Task: estimate the r2SCAN result for a neutral vacancy on the sulfur sublattice ($\mathrm{V_{S}}$) (site 2 of 4) in triclinic Cu$_4$MnSi$_2$S$_7$ (P1, triclinic) (supercell size: 28 atoms).
Answer: average outward movement of the atoms coordinating the defect site -0.354 angstrom and maximum host-atom displacement 1.109 angstrom